DFT results

- Sc2Se (space group P-3m1): r²SCAN orbital-resolved DOS at EF for Sc 3d (eV⁻¹ per Sc atom) 0.92, orbital-resolved DOS at EF for Se 4p (eV⁻¹ per Se atom) 0.066
- Hf3ZrZn4 (space group P4/mmm): r²SCAN orbital-resolved DOS at EF for Hf 5d (eV⁻¹ per Hf atom) 0.31, orbital-resolved DOS at EF for Zr 4d (eV⁻¹ per Zr atom) 0.32, orbital-resolved DOS at EF for Zn 3d (eV⁻¹ per Zn atom) 0.005
- RhPd2Al4 (space group Cmmm): r²SCAN orbital-resolved DOS at EF for Rh 4d (eV⁻¹ per Rh atom) 0.32, orbital-resolved DOS at EF for Pd 4d (eV⁻¹ per Pd atom) 0.16, orbital-resolved DOS at EF for Al 3p (eV⁻¹ per Al atom) 0.25
- B19 TiAu martensite: r²SCAN orbital-resolved DOS at EF for Ti 3d (eV⁻¹ per Ti atom) 1.11, orbital-resolved DOS at EF for Au 5d (eV⁻¹ per Au atom) 0.11
- Ca2NiCu (space group R3m): r²SCAN+rVV10 orbital-resolved DOS at EF for Ca 3d (eV⁻¹ per Ca atom) 0.43, orbital-resolved DOS at EF for Ni 3d (eV⁻¹ per Ni atom) 0.65, orbital-resolved DOS at EF for Cu 3d (eV⁻¹ per Cu atom) 0.15
- Zr2CuAl3 (space group P6/mmm): r²SCAN orbital-resolved DOS at EF for Zr 4d (eV⁻¹ per Zr atom) 0.84, orbital-resolved DOS at EF for Cu 3d (eV⁻¹ per Cu atom) 0.14, orbital-resolved DOS at EF for Al 3p (eV⁻¹ per Al atom) 0.14
- HoPt4In (space group F-43m): r²SCAN orbital-resolved DOS at EF for Ho 5d (eV⁻¹ per Ho atom) 0.32, orbital-resolved DOS at EF for Pt 5d (eV⁻¹ per Pt atom) 0.46, orbital-resolved DOS at EF for In 5s (eV⁻¹ per In atom) 0.058, orbital-resolved DOS at EF for In 5p (eV⁻¹ per In atom) 0.62
- MgAg4Sn (space group C2/m): r²SCAN orbital-resolved DOS at EF for Ag 4d (eV⁻¹ per Ag atom) 0.034, orbital-resolved DOS at EF for Sn 5s (eV⁻¹ per Sn atom) 0.080, orbital-resolved DOS at EF for Sn 5p (eV⁻¹ per Sn atom) 0.46
- chromium diboride (space group P63/mmc): r²SCAN orbital-resolved DOS at EF for Cr 3d (eV⁻¹ per Cr atom) 0.79, orbital-resolved DOS at EF for B 2p (eV⁻¹ per B atom) 0.039
- HfZnAl4 (space group Cmmm): r²SCAN orbital-resolved DOS at EF for Hf 5d (eV⁻¹ per Hf atom) 0.63, orbital-resolved DOS at EF for Zn 3d (eV⁻¹ per Zn atom) 0.011, orbital-resolved DOS at EF for Al 3p (eV⁻¹ per Al atom) 0.21
- V3Cr7 (space group C2/m): r²SCAN orbital-resolved DOS at EF for V 3d (eV⁻¹ per V atom) 0.97, orbital-resolved DOS at EF for Cr 3d (eV⁻¹ per Cr atom) 0.35
- La2Ni3AuGe4 (space group P-4m2): r²SCAN orbital-resolved DOS at EF for La 5d (eV⁻¹ per La atom) 0.57, orbital-resolved DOS at EF for La 4f (eV⁻¹ per La atom) 0.087, orbital-resolved DOS at EF for Ni 3d (eV⁻¹ per Ni atom) 0.61, orbital-resolved DOS at EF for Au 5d (eV⁻¹ per Au atom) 0.14, orbital-resolved DOS at EF for Ge 4s (eV⁻¹ per Ge atom) 0.045, orbital-resolved DOS at EF for Ge 4p (eV⁻¹ per Ge atom) 0.34
- LaY2Pt2 (space group P4/mbm): r²SCAN orbital-resolved DOS at EF for La 5d (eV⁻¹ per La atom) 1.38, orbital-resolved DOS at EF for La 4f (eV⁻¹ per La atom) 0.14, orbital-resolved DOS at EF for Y 4d (eV⁻¹ per Y atom) 0.91, orbital-resolved DOS at EF for Pt 5d (eV⁻¹ per Pt atom) 0.15
- Sr3NiGa10 (space group Pmmm): r²SCAN orbital-resolved DOS at EF for Sr 4d (eV⁻¹ per Sr atom) 0.47, orbital-resolved DOS at EF for Ni 3d (eV⁻¹ per Ni atom) 0.30, orbital-resolved DOS at EF for Ga 4s (eV⁻¹ per Ga atom) 0.025, orbital-resolved DOS at EF for Ga 4p (eV⁻¹ per Ga atom) 0.33
- Ba3Mg3Sn8 (space group Immm): r²SCAN orbital-resolved DOS at EF for Ba 5d (eV⁻¹ per Ba atom) 0.33, orbital-resolved DOS at EF for Sn 5s (eV⁻¹ per Sn atom) 0.070, orbital-resolved DOS at EF for Sn 5p (eV⁻¹ per Sn atom) 0.35
- TaNiP (space group P21/m): r²SCAN orbital-resolved DOS at EF for Ta 5d (eV⁻¹ per Ta atom) 0.77, orbital-resolved DOS at EF for Ni 3d (eV⁻¹ per Ni atom) 0.50, orbital-resolved DOS at EF for P 3p (eV⁻¹ per P atom) 0.11
- Mg5PdCu4 (space group P4/mmm): r²SCAN orbital-resolved DOS at EF for Pd 4d (eV⁻¹ per Pd atom) 0.17, orbital-resolved DOS at EF for Cu 3d (eV⁻¹ per Cu atom) 0.058
- Sc5Mg4 (space group P63/mcm): r²SCAN orbital-resolved DOS at EF for Sc 3d (eV⁻¹ per Sc atom) 1.38
- La3CoBi (space group Pnma): r²SCAN+rVV10 orbital-resolved DOS at EF for La 5d (eV⁻¹ per La atom) 0.62, orbital-resolved DOS at EF for La 4f (eV⁻¹ per La atom) 0.060, orbital-resolved DOS at EF for Co 3d (eV⁻¹ per Co atom) 0.16, orbital-resolved DOS at EF for Bi 6s (eV⁻¹ per Bi atom) 0.008, orbital-resolved DOS at EF for Bi 6p (eV⁻¹ per Bi atom) 0.11
- Ru5Pt7 (space group Cm): r²SCAN orbital-resolved DOS at EF for Ru 4d (eV⁻¹ per Ru atom) 1.10, orbital-resolved DOS at EF for Pt 5d (eV⁻¹ per Pt atom) 0.64
- HfAg2Zn9 (space group R-3m): r²SCAN orbital-resolved DOS at EF for Hf 5d (eV⁻¹ per Hf atom) 1.60, orbital-resolved DOS at EF for Ag 4d (eV⁻¹ per Ag atom) 0.035, orbital-resolved DOS at EF for Zn 3d (eV⁻¹ per Zn atom) 0.009
- Y3Pd4Ga2 (space group C2/m): r²SCAN orbital-resolved DOS at EF for Y 4d (eV⁻¹ per Y atom) 0.82, orbital-resolved DOS at EF for Pd 4d (eV⁻¹ per Pd atom) 0.20, orbital-resolved DOS at EF for Ga 4s (eV⁻¹ per Ga atom) 0.048, orbital-resolved DOS at EF for Ga 4p (eV⁻¹ per Ga atom) 0.88
- Co2VTe6 (space group C2/m): r²SCAN+rVV10 orbital-resolved DOS at EF for Co 3d (eV⁻¹ per Co atom) 0.38, orbital-resolved DOS at EF for V 3d (eV⁻¹ per V atom) 1.00, orbital-resolved DOS at EF for Te 5s (eV⁻¹ per Te atom) 0.007, orbital-resolved DOS at EF for Te 5p (eV⁻¹ per Te atom) 0.25
- Y2Pd3ZnSn4 (space group P-4m2): r²SCAN orbital-resolved DOS at EF for Y 4d (eV⁻¹ per Y atom) 0.60, orbital-resolved DOS at EF for Pd 4d (eV⁻¹ per Pd atom) 0.19, orbital-resolved DOS at EF for Zn 3d (eV⁻¹ per Zn atom) 0.011, orbital-resolved DOS at EF for Sn 5s (eV⁻¹ per Sn atom) 0.062, orbital-resolved DOS at EF for Sn 5p (eV⁻¹ per Sn atom) 0.36
- NiPu2HfS5 (space group Cmc21): r²SCAN orbital-resolved DOS at EF for Ni 3d (eV⁻¹ per Ni atom) 0.15, orbital-resolved DOS at EF for Pu 6d (eV⁻¹ per Pu atom) 0.031, orbital-resolved DOS at EF for Pu 5f (eV⁻¹ per Pu atom) 0.20, orbital-resolved DOS at EF for Hf 5d (eV⁻¹ per Hf atom) 0.051, orbital-resolved DOS at EF for S 3p (eV⁻¹ per S atom) 0.024
- Ca3Pd2Zn (space group Pnma): r²SCAN orbital-resolved DOS at EF for Ca 3d (eV⁻¹ per Ca atom) 0.37, orbital-resolved DOS at EF for Pd 4d (eV⁻¹ per Pd atom) 0.10, orbital-resolved DOS at EF for Zn 3d (eV⁻¹ per Zn atom) 0.007
- PdPt3Si4 (space group Pm): r²SCAN orbital-resolved DOS at EF for Pd 4d (eV⁻¹ per Pd atom) 0.17, orbital-resolved DOS at EF for Pt 5d (eV⁻¹ per Pt atom) 0.18, orbital-resolved DOS at EF for Si 3p (eV⁻¹ per Si atom) 0.19
- NbCuSi2 (space group P4/nmm): r²SCAN orbital-resolved DOS at EF for Nb 4d (eV⁻¹ per Nb atom) 0.46, orbital-resolved DOS at EF for Cu 3d (eV⁻¹ per Cu atom) 0.027, orbital-resolved DOS at EF for Si 3p (eV⁻¹ per Si atom) 0.041
- VRhAs (space group P-62m): r²SCAN orbital-resolved DOS at EF for V 3d (eV⁻¹ per V atom) 0.28, orbital-resolved DOS at EF for Rh 4d (eV⁻¹ per Rh atom) 0.13, orbital-resolved DOS at EF for As 4s (eV⁻¹ per As atom) 0.007, orbital-resolved DOS at EF for As 4p (eV⁻¹ per As atom) 0.029
- La4SbPSe2 (space group P2/m): r²SCAN+rVV10 orbital-resolved DOS at EF for La 5d (eV⁻¹ per La atom) 0.61, orbital-resolved DOS at EF for La 4f (eV⁻¹ per La atom) 0.11, orbital-resolved DOS at EF for Sb 5s (eV⁻¹ per Sb atom) 0.001, orbital-resolved DOS at EF for Sb 5p (eV⁻¹ per Sb atom) 0.096, orbital-resolved DOS at EF for P 3p (eV⁻¹ per P atom) 0.060, orbital-resolved DOS at EF for Se 4p (eV⁻¹ per Se atom) 0.058
- CoRhPd2As2 (space group P-4m2): r²SCAN orbital-resolved DOS at EF for Co 3d (eV⁻¹ per Co atom) 0.24, orbital-resolved DOS at EF for Rh 4d (eV⁻¹ per Rh atom) 0.10, orbital-resolved DOS at EF for Pd 4d (eV⁻¹ per Pd atom) 0.14, orbital-resolved DOS at EF for As 4s (eV⁻¹ per As atom) 0.025, orbital-resolved DOS at EF for As 4p (eV⁻¹ per As atom) 0.11
- LaAgAl4Ge2 (space group R-3m): r²SCAN orbital-resolved DOS at EF for La 5d (eV⁻¹ per La atom) 0.54, orbital-resolved DOS at EF for La 4f (eV⁻¹ per La atom) 0.064, orbital-resolved DOS at EF for Ag 4d (eV⁻¹ per Ag atom) 0.020, orbital-resolved DOS at EF for Al 3p (eV⁻¹ per Al atom) 0.11, orbital-resolved DOS at EF for Ge 4s (eV⁻¹ per Ge atom) 0.011, orbital-resolved DOS at EF for Ge 4p (eV⁻¹ per Ge atom) 0.13